First-principles data

Within HSE06 + spin-orbit coupling, conduction electrons in Ni2In-type calcium difluoride is found to have a S at carrier concentration 1e+18 cm⁻³ and T = 300 K of -431 uV/K, a S at carrier concentration 1e+19 cm⁻³ and T = 300 K of -238 uV/K and a S at carrier concentration 1e+20 cm⁻³ and T = 300 K of -84 uV/K.
Electrons in MgBe2N2 (P-3m1) was studied in r²SCAN + spin-orbit coupling, where its S at carrier concentration 1e+18 cm⁻³ and T = 300 K equals -578 uV/K, its S at carrier concentration 1e+19 cm⁻³ and T = 300 K equals -380 uV/K, its S at carrier concentration 1e+20 cm⁻³ and T = 300 K equals -187 uV/K and its S at carrier concentration 1e+21 cm⁻³ and T = 300 K equals -46 uV/K.
Holes in M-yttrium orthotantalate (C2/c, No. 15) was studied in HSE06 + spin-orbit coupling, where its S at carrier concentration 1e+18 cm⁻³ and T = 300 K equals 618 uV/K, its S at carrier concentration 1e+19 cm⁻³ and T = 300 K equals 420 uV/K, its S at carrier concentration 1e+20 cm⁻³ and T = 300 K equals 230 uV/K and its S at carrier concentration 1e+21 cm⁻³ and T = 300 K equals 89 uV/K.
Within r²SCAN + spin-orbit coupling, conduction electrons in Cs2SiAs2 (Ibam, No. 72) is found to have a S at carrier concentration 1e+18 cm⁻³ and T = 300 K of -638 uV/K, a S at carrier concentration 1e+19 cm⁻³ and T = 300 K of -440 uV/K, a S at carrier concentration 1e+20 cm⁻³ and T = 300 K of -250 uV/K and a S at carrier concentration 1e+21 cm⁻³ and T = 300 K of -85 uV/K.
Within r²SCAN + spin-orbit coupling, holes in Ag2ZnSnTe3S (Cm, No. 8) (remark: The undoped crystal's own electrons and holes change the coefficient by 10 μV/K or more up to 10¹⁹ per cm³ at 300 K, up to 10²⁰ at 600 K and up to 10²⁰ at 900 K, and the second set's often at heavier doping and lower temperature too. Those values, of which some even have their sign reversed, hang on the gap, and on giving electrons and holes the same relaxation time. r2SCAN usually makes a gap too narrow. HSE06 gives these bands a gap of 0.39 eV) is found to have a S at carrier concentration 1e+18 cm⁻³ and T = 300 K of 24 uV/K, a S at carrier concentration 1e+19 cm⁻³ and T = 300 K of 190 uV/K, a S at carrier concentration 1e+20 cm⁻³ and T = 300 K of 125 uV/K and a S at carrier concentration 1e+21 cm⁻³ and T = 300 K of 51 uV/K.
Holes in lithium metatantalate (LiTaO3) (P-1, No. 2) was studied in HSE06 + spin-orbit coupling, where its S at carrier concentration 1e+18 cm⁻³ and T = 300 K equals 704 uV/K, its S at carrier concentration 1e+19 cm⁻³ and T = 300 K equals 506 uV/K, its S at carrier concentration 1e+20 cm⁻³ and T = 300 K equals 312 uV/K and its S at carrier concentration 1e+21 cm⁻³ and T = 300 K equals 134 uV/K.
Within HSE06 + spin-orbit coupling, conduction electrons in InAlO3 (P6_3/mmc, No. 194) is found to have a S at carrier concentration 1e+18 cm⁻³ and T = 300 K of -338 uV/K, a S at carrier concentration 1e+19 cm⁻³ and T = 300 K of -155 uV/K and a S at carrier concentration 1e+20 cm⁻³ and T = 300 K of -43 uV/K.
Within HSE06 + spin-orbit coupling, holes in SrY2S4 (Cmcm) is found to have a S at carrier concentration 1e+18 cm⁻³ and T = 300 K of 523 uV/K, a S at carrier concentration 1e+19 cm⁻³ and T = 300 K of 328 uV/K and a S at carrier concentration 1e+20 cm⁻³ and T = 300 K of 152 uV/K.